Computed values

- Ba5Bi3Cl in I4/mcm: r2SCAN+rVV10 calculated minimum direct band gap with spin-orbit coupling 0.27 eV
- Ba2ClHI2 in P-4m2: r2SCAN+rVV10 calculated minimum direct band gap with spin-orbit coupling 3.34 eV
- Cl2F2RbTl in Cmcm: r2SCAN+rVV10 calculated minimum direct band gap with spin-orbit coupling 2.76 eV
- TlCdSbCl6 in P312: r2SCAN+rVV10 calculated minimum direct band gap with spin-orbit coupling 3.26 eV